First-principles data

When Ga8N7Sb in I-42m is calculated with PBEsol, the unit-cell volume is 415.9 Å³, the number of formula units Z is 2 and the volume per atom is 13.00 Å³.